According to r²SCAN+rVV10, Cs2LiGaAs2 (Ibam) has an energy above hull of 0.0 meV/atom, a cohesive energy of 2.78 eV/atom and a density of 4.76 g/cm³.
According to r²SCAN, LaBiAl2O6 (Imm2) (+3% uniaxial strain along [100], other dimensions held) has a lowest optical phonon at the zone centre (negative if imaginary) of 37.49 cm⁻¹.
At the r²SCAN+U level, Li2MnIrO6 (C2) shows a field gradient Vzz (Mn) of 0.78 ×10²¹ V/m², a field gradient's asymmetry (Mn) of 0.08, a quadrupole coupling size (Mn) of 6.22 MHz and a highest NQR line (Mn) of 1.86 MHz.
At the r²SCAN+rVV10 level, C22H24N2O8 (P-1) shows an elastic constant (C45) of 2.1 GPa, an elastic constant (C46) of 3.6 GPa and an elastic constant (C56) of 0.1 GPa.